Simulation summary

TiCoRhSi [Cmmm], 2 + 2 superlattice; DFT-PBEsol; mean distance from Co to its 12 nearest neighbours: 2.577 Å
Li2RbF3 [I4/mmm]; DFT-r2SCAN; bulk modulus: 52 GPa